Calculated properties

| formula | space group | theory | result |
|---|---|---|---|
| ZrIrPt intermetallic | Pnma, orthorhombic | DFT-PBEsol | unit-cell volume 195.8 Å³; number of atoms in the cell 12 |
| palladium ditelluride | Pa-3, cubic | DFT-PBE | unit cell volume 299.4 Å³; number of formula units Z 4 |
| zirconium germanate | P4/nbm, tetragonal | r2SCAN+D3(BJ) | unit-cell volume (Z = 2) 123.1 Å³; volume per atom 10.26 Å³ |
| Al$_2$Cu$_2$Te$_3$Se | C2, monoclinic | r2SCAN+rVV10 | volume of the conventional unit cell 408.8 Å³; number of formula units Z 2 |
| MoWV$_8$ intermetallic | P-1, triclinic | DFT-PBEsol | volume of the unit cell 134.4 Å³; number of formula units Z 1 |
| WTaAl$_{10}$ intermetallic | P312, trigonal | hybrid DFT (HSE06) | unit cell volume 187.1 Å³; number of formula units Z 1; volume per atom 15.59 Å³ |
| magnesium nickel phosphide Mg$_2$Ni$_3$P | R-3m, rhombohedral | DFT (r2SCAN) | cell volume (hexagonal axes) 226.8 Å³; number of atoms in the cell 18 |
| Ta$_4$Nb$_7$Mo intermetallic | I4/mmm, tetragonal | DFT (r2SCAN) | unit cell volume 427.2 Å³; number of atoms in the cell 24; volume per atom 17.80 Å³ |
| (H3O)NaH3IO6 | R3 | r2SCAN+rVV10 | cell volume V (hexagonal axes) 399.6 Å³; number of atoms in the cell 45 |
| strontium gold zinc silicide SrAuZnSi$_2$ | I-4m2, tetragonal | DFT (r2SCAN) | unit cell volume 192.6 Å³; number of formula units Z 2; volume per atom 19.26 Å³ |
| TiV9O25 | P-1 | hybrid DFT (HSE06) | cell volume 984.9 Å³; number of atoms in the cell 70 |
| C16H18FN | C2 | r2SCAN+rVV10 | unit cell volume (Z = 4) 1256 Å³; volume per atom 8.720 Å³ |